Calculated properties

Y₃Au₃Ag₃Al₂Ga in Imm2, orthorhombic; PBEsol; E_form -0.56 eV atom⁻¹